Computed values

Al2Au5SrAs [Pmm2, No. 25] / r2SCAN meta-GGA / volume of the conventional unit cell (72 atoms): 1412 Å³
CuBiLi4O6 [C2, No. 5] / r2SCAN meta-GGA / cell volume: 230.4 Å³ / number of atoms in the cell: 24
Fe7Ni [Pmmm] / EAM (force field) / volume of the unit cell: 91.63 Å³ / number of formula units Z: 1
Pt8Ge [I4/mmm] / DFT (PBEsol) / unit cell volume: 269.5 Å³ / number of formula units Z: 2
Ge4SiSe6 [Cc, No. 9] / r2SCAN+rVV10 / unit-cell volume (44 atoms): 1164 Å³
Heusler SnCo2Ta / r2SCAN meta-GGA (remark: doubtful) / unit cell volume (16 atoms): 233.1 Å³
AlGaCu2Se4 [I-4, No. 82] / PET-OMat-S (machine-learned potential) / unit cell volume: 358.4 Å³ / number of formula units Z: 2
Al2Ga3N4Sb [Cm, No. 8] / r2SCAN meta-GGA / cell volume (Z = 2): 267.7 Å³ / volume per atom: 13.38 Å³
GaTa4GeC2 [P-6m2, No. 187] / PET-OMat-S (machine-learned potential) / volume of the unit cell: 115.1 Å³ / number of formula units Z: 1 / volume per atom: 14.38 Å³
SnZrCa2O6 [Fm-3m, No. 225] / DFT (PBEsol) / unit-cell volume: 535.3 Å³ / number of formula units Z: 4
NaGeTe2 [P-1] / r2SCAN meta-GGA / unit cell volume: 801.8 Å³ / number of atoms in the cell: 24
D022 TiAl3 [I4/mmm] / DFT (PBE) / volume of the unit cell (8 atoms): 127.4 Å³
In2Ca2SeS4 [P-3m1, No. 164] / HSE06+D3 / unit cell volume (9 atoms): 222.6 Å³ / volume per atom: 24.73 Å³
Ta2GeB [P63/mmc, No. 194] / DFT (PBEsol) / unit cell volume: 115.6 Å³ / number of formula units Z: 2 / volume per atom: 14.45 Å³
Sn3PdInNi6Sb [Pmm2, No. 25] / vdW-DF2 / unit cell volume (Z = 1): 227.0 Å³
Cd4Mg2Te3Se3 [P1, No. 1] / DFT (PBEsol) / volume of the unit cell (12 atoms): 366.6 Å³
BiLiS [P21/m, No. 11] / DFT-LDA / volume of the conventional unit cell (6 atoms): 138.8 Å³
Ti2BC [Amm2, No. 38] / rVV10 / volume of the conventional unit cell (8 atoms): 79.96 Å³
GaAlTe2 [Cm, No. 8] / r2SCAN+D3(BJ) / unit cell volume: 740.8 Å³ / number of atoms in the cell: 24
Ni3In2Se2 [R-3m] / r2SCAN meta-GGA / cell volume (hexagonal axes): 360.1 Å³ / number of atoms in the cell: 21
PtRh2La3 [P63/mcm, No. 193] / r2SCAN meta-GGA / volume of the conventional unit cell (Z = 2): 312.7 Å³ / volume per atom: 26.06 Å³
RhNiSb6 [C2/m, No. 12] / DFT (PBEsol) / volume of the conventional unit cell: 775.0 Å³ / number of atoms in the cell: 32
Ga4HgZnAg2Sm2 [C222, No. 21] / DFT (PBEsol) / cell volume (20 atoms): 400.7 Å³
GeSn4S5 [R-3m, No. 166] / MACE-MPA-0 (machine-learned potential) / volume of the unit cell (hexagonal axes): 722.6 Å³ / number of atoms in the cell: 30